Calculated properties

Compound; Space group; Method; Colour CIELAB (L*); Colour CIELAB (a*); Colour CIELAB (b*); Colour CIELAB (C*)
Mg6IrPt2; P-3m1; DFT-r2SCAN; 83; 0.00; 4; 4
Sc3Ir4Al8; Fm-3m; DFT-r2SCAN; 71; -1; 0.00; 1
Ca2Ag2Sn; P4/mbm, tetragonal; DFT-r2SCAN; 80; 4; 1; 4
ScZrV2Sb2; I4mm; DFT-r2SCAN; 74; 1; 3; 3